First-principles data

Formula & Symmetry & Method & Unscreened plasma frequency [eV] & Square root of the mean-square Fermi velocity [×10⁵ m/s] & Product of resistivity and mean free path [×10⁻¹⁶ Ω m²] & ħω_p,min [eV] & ħω_p (max) [eV] & Product of bulk resistivity and mean free path (ρ0λ) along the optimal axis [×10⁻¹⁶ Ω m²] \\
\hline
Fe5Ga & C2/m & r2SCAN & 5.65 & 5.63 & 9.95 & 5.29 & 5.88 & 9.33 \\